tetragonal Bi₂Tl₃O₄Cl₃ [P4/mmm, tetragonal] by r2SCAN+rVV10 -> net magnetic moment 0.00 μB/atom
Sr2ZrCl8 [P-1] by r²SCAN -> net magnetic moment 0.00 μB/atom
hexagonal Nb₂PN [P6₃/mmc, hexagonal] by r2SCAN+rVV10 -> net magnetic moment 0.00 μB/atom
rhombohedral W₂Sr₃O₉ [R3̄c, rhombohedral] by r²SCAN -> net magnetic moment 0.00 μB/atom